Simulation summary

formula	symmetry	case	theory	result
Pt5Au	Cmmm	-	r2SCAN	ΔE_f 0.04 eV/atom
Y5HfRh6	Immm, No. 71	-	r2SCAN	yttrium 4d density of states at the Fermi energy per eV per yttrium atom 0.34; hafnium 5d density of states at the Fermi energy per eV per hafnium atom 0.43; rhodium 4d density of states at the Fermi energy per eV per rhodium atom 0.51
TiRhZn	Cmcm	-	r2SCAN	elastic stiffness C44 70.3 GPa; elastic stiffness C55 92.6 GPa; elastic stiffness C66 53.1 GPa
CaMg2ZnF8	Cmmm, No. 65	electron transport	HSE06 with spin–orbit coupling	Seebeck coefficient at 600 K and a carrier concentration of 1e+18 cm⁻³ -506 μV/K; Seebeck coefficient at 600 K and a carrier concentration of 1e+19 cm⁻³ -310 μV/K; Seebeck coefficient at 600 K and a carrier concentration of 1e+20 cm⁻³ -133 μV/K
ordered Cd0.5Zn0.5Te	Cm, No. 8	at 300 K	r2SCAN+rVV10	intragranular κ_lat along the a axis (grain size 100 nm) 2.2 W m-1 K-1; lattice thermal conductivity along the b axis within a single 100 nm grain 2.7 W m-1 K-1; κ_L ∥ c (within one 100 nm grain) 2.2 W m-1 K-1
Bi3SbS6	P2_1/m, No. 11	-	r2SCAN+rVV10	S 3p electron count per atom (filled states) 4.6; VBM-referenced center of mass of the occupied S 3p partial DOS -2.33 eV
CaLa4Al2	R-3m, No. 166	-	r2SCAN	calcium 3d density of states at the Fermi energy per eV per calcium atom 0.21; lanthanum 5d density of states at the Fermi energy per eV per lanthanum atom 0.98; lanthanum 4f density of states at the Fermi energy per eV per lanthanum atom 0.077; aluminum 3p density of states at the Fermi energy per eV per aluminum atom 0.17
AgBiSCl2	Cmcm	-	r2SCAN	VBM-referenced center of mass of the occupied S 3p partial DOS -3.10 eV; Cl 3p electron count per atom (filled states) 5.5; VBM-referenced center of mass of the occupied Cl 3p partial DOS -3.19 eV
K3CrS4	Fmm2, No. 42	-	r2SCAN+rVV10	plasma frequency 1.12 eV; RMS Fermi velocity 1.40 ×10⁵ m/s; ρ_0λ product 59.6 ×10⁻¹⁶ Ω m²; minimum plasma frequency 0.79 eV; plasma frequency along the direction where it is highest 1.31 eV; ρ_0λ along the best axis 46.2 ×10⁻¹⁶ Ω m²
La3B2N4	Immm	-	r2SCAN+rVV10	mean atomic volume 14.1 A^3/atom
La4MgGa2	R-3m, No. 166	-	r2SCAN	Ga 4p electron count per atom (filled states) 2.3; centre of gravity of the occupied Ga 4p states with respect to the Fermi energy -1.32 eV
Sc3N2	R-3m, No. 166	-	r2SCAN	number of electrons outside the atoms per formula unit 0.23